DFT results

Zn₂MgSe₂Te (No. 44) | DFT (r2SCAN) | minimum optical phonon frequency ω_min at the Γ point (imaginary modes negative): 57.93 1/cm | average lattice thermal conductivity at 300 K: 10.05 W/(m K) | lattice thermal conductivity (κxx + κyy + κzz)/3 at 300 K with one isotope per element: 10.50 W/(m K)
PdSrH₄ (No. 71) | HSEsol | minimum optical phonon frequency ω_min at the Γ point (imaginary modes negative): 110.0 1/cm